crystal; space group; theory; result
Zr3TiO; Pm-3m; DFT (r2SCAN); "Zr 4d PDOS per atom integrated over occupied states 3.0; zirconium 4d band centre (filled states only, Fermi level at zero) -1.69 eV; Ti 3d PDOS per atom integrated over occupied states 2.7; titanium 3d band centre (filled states only, Fermi level at zero) -0.99 eV; O 2p PDOS per atom integrated over occupied states 4.8; oxygen 2p band centre (filled states only, Fermi level at zero) -7.24 eV"
Na₂B₂S₅; Pnma; DFT (r2SCAN); "B 2p PDOS per atom integrated over occupied states 2.3; S 3p PDOS per atom integrated over occupied states 4.5; occupied S 3p band centre relative to the VBM -2.71 eV"
yttrium scandium copper germanide (YScCu₂Ge₂); P3̄m1; DFT (r2SCAN); "Y 4d PDOS per atom integrated over occupied states 2.1; yttrium 4d band centre (filled states only, Fermi level at zero) -2.70 eV; Sc 3d PDOS per atom integrated over occupied states 1.9; scandium 3d band centre (filled states only, Fermi level at zero) -2.47 eV; Cu 3d PDOS per atom integrated over occupied states 9.7; copper 3d band centre (filled states only, Fermi level at zero) -3.61 eV"
intermetallic Sr₃InGa; C2/m; DFT (r2SCAN); "Ga 4p PDOS per atom integrated over occupied states 3.0; gallium 4p band centre (filled states only, Fermi level at zero) -1.31 eV"
Ba2TeSe4; P21/m; r2SCAN+rVV10; "Ba 5p PDOS per atom integrated over occupied states 6.0; occupied Ba 5p band centre relative to the VBM -12.57 eV; Te 5s PDOS per atom integrated over occupied states 1.8; occupied Te 5s band centre relative to the VBM -12.07 eV; Te 5p PDOS per atom integrated over occupied states 3.5; Se 4p PDOS per atom integrated over occupied states 4.9"
intermetallic Hf₃Ni₂AuZn₃; P6̄2m; DFT (r2SCAN); "Zn 3d PDOS per atom integrated over occupied states 9.9; zinc 3d band centre (filled states only, Fermi level at zero) -7.43 eV"
CsAgVBr6; C2; r2SCAN+U+rVV10; "Br 4p PDOS per atom integrated over occupied states 5.5; occupied Br 4p band centre relative to the VBM -2.09 eV"
Rb₃Zr₂P₅S₁₈; Cc; r2SCAN+rVV10; "Rb 4p PDOS per atom integrated over occupied states 6.0; occupied Rb 4p band centre relative to the VBM -10.06 eV; Zr 4d PDOS per atom integrated over occupied states 2.6; P 3p PDOS per atom integrated over occupied states 2.8; S 3p PDOS per atom integrated over occupied states 4.6; occupied S 3p band centre relative to the VBM -2.21 eV"
intermetallic Ba₂Pt₄GaSn₃; P4̄m2; DFT (r2SCAN); "Ga 4p PDOS per atom integrated over occupied states 2.2; gallium 4p band centre (filled states only, Fermi level at zero) -3.09 eV; Sn 5s PDOS per atom integrated over occupied states 1.5; tin 5s band centre (filled states only, Fermi level at zero) -7.59 eV; Sn 5p PDOS per atom integrated over occupied states 2.9; tin 5p band centre (filled states only, Fermi level at zero) -3.17 eV"
intermetallic TiCoNi₂; I4/mmm; DFT (r2SCAN); "Ti 3d PDOS per atom integrated over occupied states 3.0; titanium 3d band centre (filled states only, Fermi level at zero) -2.51 eV; Co 3d PDOS per atom integrated over occupied states 7.8; cobalt 3d band centre (filled states only, Fermi level at zero) -2.45 eV; Ni 3d PDOS per atom integrated over occupied states 8.8; nickel 3d band centre (filled states only, Fermi level at zero) -2.25 eV"
Mg₄B₆O₁₂S; I4̄3m; DFT (r2SCAN); "B 2p PDOS per atom integrated over occupied states 1.1; occupied B 2p band centre relative to the VBM -5.60 eV; O 2p PDOS per atom integrated over occupied states 5.1; occupied O 2p band centre relative to the VBM -2.98 eV; S 3p PDOS per atom integrated over occupied states 5.5; occupied S 3p band centre relative to the VBM -0.46 eV"
yttrium bismuth selenide (Y₃BiSe₆); P2₁/m; r2SCAN+rVV10; "Y 4d PDOS per atom integrated over occupied states 1.7; Bi 6s PDOS per atom integrated over occupied states 2.0; occupied Bi 6s band centre relative to the VBM -10.32 eV; Bi 6p PDOS per atom integrated over occupied states 2.2; Se 4p PDOS per atom integrated over occupied states 4.7; occupied Se 4p band centre relative to the VBM -1.91 eV"
intermetallic Cu₃Au₂Zn₃; Pmmm; DFT (r2SCAN); "Cu 3d PDOS per atom integrated over occupied states 9.8; copper 3d band centre (filled states only, Fermi level at zero) -3.00 eV; Au 5d PDOS per atom integrated over occupied states 9.8; gold 5d band centre (filled states only, Fermi level at zero) -5.42 eV; Zn 3d PDOS per atom integrated over occupied states 10; zinc 3d band centre (filled states only, Fermi level at zero) -7.87 eV"
lanthanum platinum boride (La₃Pt₇B₂); R3̄m; DFT (r2SCAN); "La 5d PDOS per atom integrated over occupied states 2.1; lanthanum 5d band centre (filled states only, Fermi level at zero) -3.38 eV; La 4f PDOS per atom integrated over occupied states 0.2; lanthanum 4f band centre (filled states only, Fermi level at zero) -2.64 eV; Pt 5d PDOS per atom integrated over occupied states 8.8; platinum 5d band centre (filled states only, Fermi level at zero) -4.10 eV"
zirconium titanium indium carbide (Zr₄Ti₂In₃C₃); C2/c; DFT (r2SCAN); "Zr 4d PDOS per atom integrated over occupied states 2.9; zirconium 4d band centre (filled states only, Fermi level at zero) -2.46 eV; Ti 3d PDOS per atom integrated over occupied states 2.7; titanium 3d band centre (filled states only, Fermi level at zero) -2.03 eV; In 5s PDOS per atom integrated over occupied states 1.2; indium 5s band centre (filled states only, Fermi level at zero) -5.29 eV"
intermetallic Hf₆MnCo₅; Cmmm; DFT (r2SCAN); "Hf 5d PDOS per atom integrated over occupied states 3.2; hafnium 5d band centre (filled states only, Fermi level at zero) -2.47 eV; Mn 3d PDOS per atom integrated over occupied states 6.0; manganese 3d band centre (filled states only, Fermi level at zero) -1.20 eV; Co 3d PDOS per atom integrated over occupied states 7.8; cobalt 3d band centre (filled states only, Fermi level at zero) -2.37 eV"